[r2SCAN meta-GGA] intermetallic MgRhCuIn (space group F-43m, No. 216): abs. cross section per particle volume (small sphere in water, 400–700 nm) = 26 μm²/μm³, abs. cross section per particle volume (small sphere in water, 700–1350 nm) = 5.6 μm²/μm³
[r2SCAN meta-GGA] intermetallic Pt6Cu5Sn (space group Cmmm, No. 65): abs. cross section per particle volume (small sphere in water, 400–700 nm) = 16 μm²/μm³, abs. cross section per particle volume (small sphere in water, 700–1350 nm) = 5.4 μm²/μm³
[r2SCAN meta-GGA] Cu15AuAl4 (space group P4/mmm): abs. cross section per particle volume (small sphere in water, 400–700 nm) = 25 μm²/μm³, abs. cross section per particle volume (small sphere in water, 700–1350 nm) = 1.4 μm²/μm³
[r2SCAN meta-GGA] intermetallic Mg2NiIn (space group P4/mmm, No. 123): abs. cross section per particle volume (small sphere in water, 400–700 nm) = 12 μm²/μm³, abs. cross section per particle volume (small sphere in water, 700–1350 nm) = 3.0 μm²/μm³
[r2SCAN meta-GGA] Ba2ScPt4Ga3 (space group P-4m2): abs. cross section per particle volume (small sphere in water, 400–700 nm) = 23 μm²/μm³, abs. cross section per particle volume (small sphere in water, 700–1350 nm) = 6.8 μm²/μm³
[r2SCAN meta-GGA] Ba3Pd3In8 (space group Immm): abs. cross section per particle volume (small sphere in water, 400–700 nm) = 17 μm²/μm³, abs. cross section per particle volume (small sphere in water, 700–1350 nm) = 4.3 μm²/μm³
[r2SCAN meta-GGA] CaNiIn2 (space group Cmcm): abs. cross section per particle volume (small sphere in water, 400–700 nm) = 16 μm²/μm³, abs. cross section per particle volume (small sphere in water, 700–1350 nm) = 7.0 μm²/μm³
[r2SCAN meta-GGA] La5Co2B6 (space group R-3m): abs. cross section per particle volume (small sphere in water, 400–700 nm) = 11 μm²/μm³, abs. cross section per particle volume (small sphere in water, 700–1350 nm) = 3.2 μm²/μm³
[r2SCAN meta-GGA] hafnium aluminum silicide (HfAlSi) (space group Cmcm, No. 63): abs. cross section per particle volume (small sphere in water, 400–700 nm) = 11 μm²/μm³, abs. cross section per particle volume (small sphere in water, 700–1350 nm) = 5.8 μm²/μm³
[r2SCAN meta-GGA] intermetallic HfAu6Zn5 (space group P2/m, No. 10): abs. cross section per particle volume (small sphere in water, 400–700 nm) = 13 μm²/μm³, abs. cross section per particle volume (small sphere in water, 700–1350 nm) = 3.1 μm²/μm³
[r2SCAN meta-GGA] intermetallic ScRh2Pt (space group P4/mmm, No. 123): abs. cross section per particle volume (small sphere in water, 400–700 nm) = 13 μm²/μm³, abs. cross section per particle volume (small sphere in water, 700–1350 nm) = 3.0 μm²/μm³
[r2SCAN meta-GGA] Mg4Ni3Cu (space group P4/mmm): abs. cross section per particle volume (small sphere in water, 400–700 nm) = 19 μm²/μm³, abs. cross section per particle volume (small sphere in water, 700–1350 nm) = 5.0 μm²/μm³
[r2SCAN meta-GGA] Cr2AsSe (space group P-6m2, No. 187): abs. cross section per particle volume (small sphere in water, 400–700 nm) = 15 μm²/μm³, abs. cross section per particle volume (small sphere in water, 700–1350 nm) = 8.1 μm²/μm³
[r2SCAN meta-GGA] intermetallic LaNi2Au3 (space group Imm2, No. 44): abs. cross section per particle volume (small sphere in water, 400–700 nm) = 17 μm²/μm³, abs. cross section per particle volume (small sphere in water, 700–1350 nm) = 4.3 μm²/μm³
[r2SCAN meta-GGA] intermetallic La6Mg5Zn (space group Cmmm, No. 65): abs. cross section per particle volume (small sphere in water, 400–700 nm) = 20 μm²/μm³, abs. cross section per particle volume (small sphere in water, 700–1350 nm) = 4.7 μm²/μm³
[r2SCAN meta-GGA] magnesium tungsten boride (MgWB4) (space group P6/mmm, No. 191): abs. cross section per particle volume (small sphere in water, 400–700 nm) = 16 μm²/μm³, abs. cross section per particle volume (small sphere in water, 700–1350 nm) = 4.9 μm²/μm³
[r2SCAN meta-GGA] zirconium telluride (Zr7Te) (space group Fm-3m, No. 225): abs. cross section per particle volume (small sphere in water, 400–700 nm) = 13 μm²/μm³, abs. cross section per particle volume (small sphere in water, 700–1350 nm) = 5.2 μm²/μm³
[r2SCAN+rVV10] lanthanum bismuth sulfide (La5Bi4S) (space group Immm, No. 71): abs. cross section per particle volume (small sphere in water, 400–700 nm) = 11 μm²/μm³, abs. cross section per particle volume (small sphere in water, 700–1350 nm) = 3.9 μm²/μm³
[r2SCAN meta-GGA] intermetallic Ba2ZnAl2 (space group Immm, No. 71): abs. cross section per particle volume (small sphere in water, 400–700 nm) = 18 μm²/μm³, abs. cross section per particle volume (small sphere in water, 700–1350 nm) = 6.4 μm²/μm³
[r2SCAN meta-GGA] intermetallic Cu2Au6Al (space group Fmmm, No. 69): abs. cross section per particle volume (small sphere in water, 400–700 nm) = 27 μm²/μm³, abs. cross section per particle volume (small sphere in water, 700–1350 nm) = 1.6 μm²/μm³
[r2SCAN meta-GGA] yttrium ruthenium zinc carbide (YRu2Zn2C) (space group P4/mmm, No. 123): abs. cross section per particle volume (small sphere in water, 400–700 nm) = 17 μm²/μm³, abs. cross section per particle volume (small sphere in water, 700–1350 nm) = 6.2 μm²/μm³
[r2SCAN meta-GGA] intermetallic PdCu2Zn3 (space group P4/mmm, No. 123): abs. cross section per particle volume (small sphere in water, 400–700 nm) = 30 μm²/μm³, abs. cross section per particle volume (small sphere in water, 700–1350 nm) = 1.5 μm²/μm³
[r2SCAN meta-GGA] Pt2GaSn (space group Pnma): abs. cross section per particle volume (small sphere in water, 400–700 nm) = 18 μm²/μm³, abs. cross section per particle volume (small sphere in water, 700–1350 nm) = 7.0 μm²/μm³
[r2SCAN meta-GGA] intermetallic NiRh3Pt4 (space group I4/mmm, No. 139): abs. cross section per particle volume (small sphere in water, 400–700 nm) = 9.3 μm²/μm³, abs. cross section per particle volume (small sphere in water, 700–1350 nm) = 2.1 μm²/μm³
[r2SCAN meta-GGA] SrPd5Si2 (space group Immm): abs. cross section per particle volume (small sphere in water, 400–700 nm) = 21 μm²/μm³, abs. cross section per particle volume (small sphere in water, 700–1350 nm) = 5.5 μm²/μm³
[r2SCAN meta-GGA] intermetallic Ti4TaNb2 (space group P-1, No. 2): abs. cross section per particle volume (small sphere in water, 400–700 nm) = 15 μm²/μm³, abs. cross section per particle volume (small sphere in water, 700–1350 nm) = 4.3 μm²/μm³
[r2SCAN meta-GGA] intermetallic LaMgPt2Al (space group I-4m2, No. 119): abs. cross section per particle volume (small sphere in water, 400–700 nm) = 24 μm²/μm³, abs. cross section per particle volume (small sphere in water, 700–1350 nm) = 4.8 μm²/μm³
[r2SCAN meta-GGA] intermetallic La2Ni3Zn (space group Fmmm, No. 69): abs. cross section per particle volume (small sphere in water, 400–700 nm) = 14 μm²/μm³, abs. cross section per particle volume (small sphere in water, 700–1350 nm) = 4.7 μm²/μm³
[r2SCAN meta-GGA] intermetallic Ba2AuIn7 (space group P4mm, No. 99): abs. cross section per particle volume (small sphere in water, 400–700 nm) = 14 μm²/μm³, abs. cross section per particle volume (small sphere in water, 700–1350 nm) = 5.4 μm²/μm³
[r2SCAN meta-GGA] intermetallic Ca4PdZn3 (space group Pmm2, No. 25): abs. cross section per particle volume (small sphere in water, 400–700 nm) = 41 μm²/μm³, abs. cross section per particle volume (small sphere in water, 700–1350 nm) = 5.0 μm²/μm³
[r2SCAN meta-GGA] intermetallic Nb3Mo4 (space group R-3, No. 148): abs. cross section per particle volume (small sphere in water, 400–700 nm) = 11 μm²/μm³, abs. cross section per particle volume (small sphere in water, 700–1350 nm) = 3.7 μm²/μm³
[r2SCAN meta-GGA] lanthanum ruthenium antimonide (LaRu2Sb2) (space group P4/nmm, No. 129): abs. cross section per particle volume (small sphere in water, 400–700 nm) = 19 μm²/μm³, abs. cross section per particle volume (small sphere in water, 700–1350 nm) = 6.4 μm²/μm³